1. bilayer with ZrS2 on top of MoSe2: r2SCAN+rVV10 with HSE06 band edges (remark: this method failed a lab check: barrier for holes) hole barrier from the bottom layer into the top layer 1.32 eV
2. bilayer with Mo0.75W0.25S2 on top of HfS2: r2SCAN+rVV10 with HSE06 band edges (remark: this method failed a lab check: barrier for holes) hole barrier from the bottom layer into the top layer -0.701 eV
3. bilayer with BiITe on top of In2Se3-oct: r2SCAN+rVV10 with HSE06 band edges (remark: this method failed a lab check: barrier for holes) hole barrier from the bottom layer into the top layer -0.989 eV
4. bilayer with PtSeS on top of WS2: r2SCAN+rVV10 with HSE06 band edges (remark: this method failed a lab check: barrier for holes) hole barrier from the bottom layer into the top layer 0.838 eV
5. bilayer with MoTeS on top of WTe2: r2SCAN+rVV10 with HSE06 band edges (remark: unreliable, as it has next to no gap; this method failed a lab check: barrier for holes) hole barrier from the bottom layer into the top layer 1.36 eV
6. bilayer with SnSb2Te4 on top of GeS: r2SCAN+rVV10 with HSE06 band edges (remark: this method failed a lab check: barrier for holes) hole barrier from the bottom layer into the top layer -0.500 eV
7. bilayer with BiOCl on top of Bi2Te2Se: r2SCAN+rVV10 with HSE06 band edges (remark: this method failed a lab check: barrier for holes) hole barrier from the bottom layer into the top layer 2.54 eV
8. bilayer with Mo0.75W0.25Se2 on top of MoTeSe: r2SCAN+rVV10 with HSE06 band edges (remark: this method failed a lab check: barrier for holes) hole barrier from the bottom layer into the top layer -0.223 eV
9. bilayer with Mo0.5W0.5Se2 on top of antimonene: r2SCAN+rVV10 with HSE06 band edges (remark: this method failed a lab check: barrier for holes) hole barrier from the bottom layer into the top layer 0.533 eV
10. PtTeSe on WSSe: r2SCAN+rVV10 with HSE06 band edges (remark: this method failed a lab check: barrier for holes) hole barrier from the bottom layer into the top layer 0.348 eV
11. bilayer with ZrSSe on top of MoSi2N4: r2SCAN+rVV10 with HSE06 band edges (remark: this method failed a lab check: barrier for holes) hole barrier from the bottom layer into the top layer 0.362 eV
12. bilayer with WSeTe on top of PtTe2: r2SCAN+rVV10 with HSE06 band edges (remark: this method failed a lab check: barrier for holes) hole barrier from the bottom layer into the top layer 0.202 eV